According to DFT (r2SCAN), RhPt3Sb8 (R-3) has a real permittivity ε′ at 633 nm of 19 and an imaginary part of the relative permittivity at 633 nm of 29.
At the DFT (r2SCAN) level, BiAl2S4 (P4/nnc) shows a bulk elastic modulus of 25 GPa.